When C₉H₈N₄ (P2₁) is calculated with r2SCAN+rVV10, the density of states effective mass for electrons is 9.2 m0, the effective density of states in the conduction band at 300 K is 7e+20 cm⁻³, the gap to the next-higher conduction band is 0.00 eV, the valence-band hole effective mass is 4.6 m0, the hole density-of-states effective mass is 14 m0 and the 300 K effective density of valence-band states NV is 1.3e+21 cm⁻³.